DFT results

K2La2IrO7 [R-3c] / r²SCAN / V$_{zz}$ at the K nucleus -3.76 ×10²¹ V/m² / K-site field-gradient asymmetry parameter 0.00 / K quadrupolar coupling constant C$_{Q}$ (absolute value) 5.48 MHz / highest K NQR frequency 2.74 MHz / V$_{zz}$ at the La nucleus -14.2 ×10²¹ V/m² / La-site field-gradient asymmetry parameter 0.03
USrNa$_{2}$Te$_{4}$ [I$\bar{4}$m2] / r2SCAN+rVV10 / V$_{zz}$ at the Sr nucleus 0.58 ×10²¹ V/m² / Sr-site field-gradient asymmetry parameter 0.12 / Sr quadrupolar coupling constant C$_{Q}$ (absolute value) 4.30 MHz / highest Sr NQR frequency 0.717 MHz